compound  space group  theory  energy above the convex hull [meV atom⁻¹]  E_coh per atom [eV/atom]  density [g/cm3]
Ca6O14Tc3  P3  DFT (r2SCAN)  62  5.57  4.10